- tetragonal lead tantalum oxide PbTa2O6 (P4/mmm, no. 123): MACE-MPA-0 (machine-learned potential) elastic stiffness constant C44 59.71 GPa, Poisson's ratio (Hill) 0.312, longitudinal sound speed in the polycrystalline material 5.960 km/s, transverse sound velocity vt of the polycrystalline aggregate 3.117 km/s, Debye temperature (elastic) 427.7 K